At the DFT (r2SCAN) level, orthorhombic Sn2RhMg3 in Immm shows an elastic constant (C11) of 93.8 GPa, an elastic constant (C12) of 50.7 GPa, an elastic constant (C13) of 62.6 GPa, an elastic constant (C22) of 105 GPa, an elastic constant (C23) of 27.0 GPa and an elastic constant (C33) of 132 GPa.